First-principles data

compound & space group & method & unit cell volume [Å³] & number of atoms in the cell \\
\hline
K2TiGeSi2O9 & P21/m, #11 & r2SCAN+U & 407.7 & 30 \\